Calculated properties

Crystal & Space group & Theory & Result \\
\hline
ZnIrTi & Cmcm, orthorhombic & DFT-r2SCAN & bulk modulus B 186 GPa \\
1T-Gd$_2$CCl$_2$ & - & r2SCAN+rVV10 & magnetization M 0.00 μB per atom \\